DFT (r2SCAN) gives MgNiZnSi (P63mc) a density of 5.19 g/cm³, an energy above competing phases of 50 meV/atom, a cohesive energy of 3.42 eV/atom and a states at Fermi level of 0.38 per eV per atom.
PET-OMAD-S (machine-learned potential) gives the (112̄0) facet of rhombohedral B₂NP (R3m) (8.7 Å film) a surface energy of 0.72 J/m².
GW (G₀W₀@r²SCAN) predicts that tetragonal BeV₂SiO₈ (P4̄) (start: r²SCAN) has a calculated band gap of 6.12 eV.
In experiments on ZnSe (F-43m), the electron mass is 0.147 m_e (single crystal, polaron mass, two-photon magnetoabsorption). PW91 gives sphalerite zinc selenide a mean electron effective mass of 0.09 electron masses.